DFT results

We ran LDA on Cl3CsI2Rb4 (Immm, No. 71) and found that its harmonic average of the effective mass of holes over crystal directions is 1.175 m₀ and its highest Γ-point phonon frequency of the simulation cell is 148.8 cm⁻¹.
We ran LDA on Al3PAs2 (Imm2) and found that its harmonic average of the effective mass of holes over crystal directions is 0.273 m₀.